Within r2SCAN, Be2Si2Sb3P [C2, monoclinic] is found to have a r2SCAN-BTE phonon thermal conductivity at room temperature, maximised over all directions of 57.04 W/(m K).
Within r2SCAN+U+rVV10, CsPb2VI8 [P-1, triclinic] is found to have an EFG V_zz (Cs) of -3.09 ×10²¹ V/m², an electric field gradient asymmetry η at the cesium nucleus of 0.94, a magnitude of C_Q(Cs) of 0.256 MHz, a highest zero-field quadrupole resonance frequency of the Cs nuclei of 0.050 MHz, an EFG V_zz (Pb) of -5.96 ×10²¹ V/m² and an electric field gradient asymmetry η at the lead nucleus of 0.94.
CaMg4In5 [P4/mmm, tetragonal] was studied in r2SCAN, where its EFG V_zz (Ca) equals -0.69 ×10²¹ V/m², its electric field gradient asymmetry η at the calcium nucleus equals 0.00, its magnitude of C_Q(Ca) equals 0.678 MHz and its highest zero-field quadrupole resonance frequency of the Ca nuclei equals 0.145 MHz.
Within r2SCAN+SOC, Sr2CuO2I [R-3m, rhombohedral] is found to have a spin splitting of the valence band of 0.00 meV, an α (VB spin splitting) of 0.00 eV Å, a spin splitting of the conduction band of 0.00 meV and a conduction-band spin-splitting coefficient α of 0.00 eV Å.
Holes in double perovskite LiBa2ReO6 [Fm-3m] was studied in r2SCAN+SOC, where its maximum PF/τ at room temperature equals 37 ×10¹⁰ W/(m K² s), its maximum PF/τ at 600 K equals 57 ×10¹⁰ W/(m K² s) and its maximum PF/τ at 900 K equals 62 ×10¹⁰ W/(m K² s).
Within r2SCAN+rVV10, Cr2Se3S [P3m1, trigonal] is found to have a density-of-states mass of conduction electrons of 5.8 m₀, an electron effective density of states (Nc) at room temperature of 3.5e+20 cm^-3, a CB1–CB2 separation within the CBM spin channel of 0.00 eV, an effective mass of holes of 2.7 m₀, a m_h* (DOS) of 7.3 m₀ and an effective density of states in the valence band at room temperature of 4.9e+20 cm^-3.
Within r2SCAN, SrPd2Ga3 [P6/mmm] is found to have a mean Bader charge on strontium atoms of 1.36 e, a mean Bader charge on palladium atoms of -0.72 e and a mean Bader charge on gallium atoms of 0.02 e.
RuCo6Ni2 [Immm, orthorhombic] was studied in PBEsol (remark: doubtful: two programs disagree under PBEsol), where its formation energy from the elements equals 0.08 eV atom⁻¹.
The Sc–Ca complex (Sc_Zr–Ca_Zr) in monoclinic ZrO2 was studied in HSE06 (remark: the host may rearrange around Ca_Zr–Sc_Zr(-1)), where its trap level E_t − E_v (−3/−1) equals 1.62 eV and its trap depth E_c − E_t (−3/−1) equals 3.59 eV.
Within HSE06, TaAu6Al [P4/mmm, tetragonal] is found to have a formation energy from the elements of -0.02 eV atom⁻¹.
EuCr2F12 [P-1] was studied in r2SCAN+U+rVV10, where its europium site moment equals 6.00 μ_B.
Within r2SCAN, Ac5Pt2O12 [C2/m, monoclinic] is found to have a bulk modulus of 126 GPa.
C4H7BrINSe2 [Cc] (on the lattice of C4H7BrINS2) was studied in HSE06, where its mean nearest-neighbor separation equals 1.419 Å and its average distance from the Se site to its first coordination shell equals 1.895 Å.
F on O's site in clinopyroxene CaZnGe2O6 [C2/c] (site 8f at 0.14 0.26 0.66, in the growth that favours it most) was studied in r2SCAN with HSE06 band edges, where its E_form (E_F at midgap) equals 0.22 eV.
Ti3N [R-3c, rhombohedral] was studied in r2SCAN, where its Ti 3d orbital occupancy per atom equals 2.8, its titanium 3d band centre (filled states only, Fermi level at zero) equals -1.52 eV, its N 2p orbital occupancy per atom equals 4.2 and its nitrogen 2p band centre (filled states only, Fermi level at zero) equals -5.17 eV.
Within r2SCAN+U+rVV10, CuPd(HCO3)(NO3)3 [P21, monoclinic] (remark: the magnetic order is undecided) is found to have a maximum on-site magnetic moment of 0.70 μ_B, a J_s of 0.05 T and a magnetic energy difference ΔE = E_other − E_FM (lowest-energy other order) of 0.0 meV per magnetic atom.